First-principles data

caesium hydroxide (CsOH) (Pnma)
functional: HSE06 hybrid DFT
calculated Eg: 5.43 eV

SrRuTeO₆ (P312), -1.6% uniaxial strain along [0001]
functional: r2SCAN meta-GGA
calculated Eg: 0.40 eV